{"compound": "B1 CaPo", "system": "temperature: 300, mass of: Ca, mass: 60.0", "method": "Boltzmann equation in the hybrid HSE06, with Ca's mass set to 60", "average lattice thermal conductivity at 300 K from the Boltzmann transport equation (HSE06, mass of one element changed) [W/(m·K)]": 6.31, "largest eigenvalue of the κl tensor at 300 K (Peierls–Boltzmann equation, HSE06, mass of one species rescaled) [W/(m·K)]": 6.31, "lattice thermal conductivity along the least conductive direction at 300 K (BTE, HSE06, atomic mass of one element changed) [W/(m·K)]": 6.31, "ratio of maximum to minimum directional lattice thermal conductivity at 300 K from the Boltzmann transport equation with HSE06 and a modified atomic mass for one element": 1.00, "isotopically pure κ_lat at 300 K (orientational average, phonon BTE, HSE06, mass substitution on one element) [W/(m·K)]": 6.33, "mean relative phonon linewidth at 300 K (BTE, HSE06, one element's mass changed) [%]": 1.86}